{"compound": "Na2ThBr3Cl3", "space_group": "P31m, No. 157", "method": "HSE06+D3(BJ)", "conventional cell volume [Å³]": 264.3, "number of formula units Z": 1}